With PBEsol+D3(BJ), we obtain for monoclinic Mg8SeSTe6 (Pm) a unit cell volume of 481.4 Å³, a number of formula units Z of 1 and a volume per atom of 30.09 Å³. Calculations on monoclinic calcium hafnium tin nitride (Ca3Hf2SnN6) (C2/m) with PBEsol yield a unit cell volume (Z = 2) of 308.7 Å³ and a volume per atom of 12.86 Å³. With PBE, we obtain for trigonal Zn2SeTe (P3m1) a unit cell volume (4 atoms) of 106.0 Å³ and a volume per atom of 26.49 Å³. With r²SCAN, we obtain for tetragonal La3HfPd12 intermetallic (P4/mmm) a conventional cell volume (Z = 1) of 285.3 Å³ and a volume per atom of 17.83 Å³. With r²SCAN+rVV10, we obtain for orthorhombic cesium scandium sulfide (CsSc20S22) (Pmm2) a volume of the unit cell of 835.9 Å³ and a number of atoms in the cell of 43. Calculations on cubic Nb3Ag intermetallic (Fm-3m) with LDA yield a conventional cell volume (16 atoms) of 273.4 Å³. With PBEsol, we obtain for hexagonal BaGeSi (P-6m2) a unit cell volume (Z = 1) of 77.29 Å³. With MACE-MPA-0 (machine-learned potential), we obtain for tetragonal gallium aluminum phosphide (Ga2AlP3) (I-4m2) a cell volume V (Z = 2) of 250.1 Å³ and a volume per atom of 20.84 Å³. With PBE+D3, we obtain for monoclinic Al3P2As (Cm) a unit cell volume of 514.2 Å³, a number of formula units Z of 4 and a volume per atom of 21.42 Å³. Calculations on monoclinic ScGaSi2O7 (C2) with SevenNet-l3i5 (machine-learned potential) yield a cell volume (22 atoms) of 245.8 Å³. Calculations on ZrTiSe4 (I-4m2) with LDA yield a unit cell volume of 273.1 Å³ and a number of atoms in the cell of 12. Calculations on chalcopyrite ZnGeP2 (I-42d) with r²SCAN yield a cell volume V (16 atoms) of 318.2 Å³ and a volume per atom of 19.89 Å³. With r²SCAN, we obtain for Cr2CoNi (Pmmm) a cell volume (Z = 1) of 46.96 Å³. Calculations on YMgSb (I4/mmm) with r²SCAN+rVV10 yield a volume of the unit cell (12 atoms) of 297.0 Å³. Calculations on monoclinic FePt3Ga intermetallic (C2/c) with PET-OMat-S (machine-learned potential) yield a unit cell volume of 296.3 Å³, a number of atoms in the cell of 20 and a volume per atom of 14.82 Å³. Calculations on cubic dysprosium mercury carbide (Dy3HgC) (Pm-3m) with PBE yield a unit cell volume of 117.4 Å³, a number of formula units Z of 1 and a volume per atom of 23.49 Å³. With r²SCAN, we obtain for tetragonal yttrium copper antimonide (YCuSb2) (P4/nmm) a volume of the unit cell of 183.0 Å³ and a number of atoms in the cell of 8. Calculations on monoclinic mercury tungsten oxide (Hg2WO4) (C2/c) with r²SCAN+rVV10 yield a conventional cell volume of 451.6 Å³, a number of formula units Z of 4 and a volume per atom of 16.13 Å³. With r²SCAN, we obtain for cubic strontium tin oxide (Sr6SnO8) (Fm-3m) a volume of the conventional unit cell of 1041 Å³ and a number of formula units Z of 4. With PET-OMAD-S (machine-learned potential), we obtain for monoclinic Cu2GeSe3 (Cc) a cell volume V of 506.9 Å³ and a number of formula units Z of 4. With r²SCAN, we obtain for monoclinic Eu2BN2I (P21/m) a unit cell volume of 548.6 Å³ and a number of atoms in the cell of 24. Calculations on tetragonal platinum palladium silicide (PtPdSi) (I-4m2) with LDA yield a unit cell volume (Z = 2) of 89.64 Å³. With r²SCAN, we obtain for Ga4PN3 (P-43m) a unit-cell volume of 106.9 Å³ and a number of formula units Z of 1. Calculations on tetragonal BiCa4Te2Br (I4/mmm) with PBEsol yield a cell volume (Z = 2) of 496.0 Å³. Calculations on orthorhombic SbNbO4 (Cmc21) with HSE06 yield a volume of the conventional unit cell (Z = 4) of 335.0 Å³. Calculations on hexagonal yttrium hafnium boride (YHf2B6) (P6/mmm) with PBEsol yield a unit cell volume (Z = 1) of 93.15 Å³. With PET-OMat-S (machine-learned potential), we obtain for hexagonal nickel germanide (Ni2Ge) (P63/mmc) a unit cell volume of 71.07 Å³ and a number of atoms in the cell of 6. Calculations on monoclinic GeS2 (C2/m) with PBE yield a conventional cell volume of 597.1 Å³ and a number of atoms in the cell of 24. Calculations on rhombohedral potassium titanium nitride (KTi3N4) (R-3m) with PBEsol yield a cell volume (hexagonal axes) of 261.6 Å³ and a number of formula units Z of 3. Calculations on tetragonal lanthanum aluminum oxide (LaAlO3) (I4/mcm) with SevenNet-l3i5 (machine-learned potential) yield a unit-cell volume (20 atoms) of 222.7 Å³. With r²SCAN, we obtain for tetragonal hafnium titanium vanadium germanide (HfTiV2Ge2) (I4mm) a unit cell volume of 190.8 Å³, a number of formula units Z of 2 and a volume per atom of 15.90 Å³. With r²SCAN, we obtain for monoclinic strontium hafnium titanium oxide (Sr6Hf4Ti5O24) (Cm) a volume of the conventional unit cell (Z = 2) of 991.4 Å³.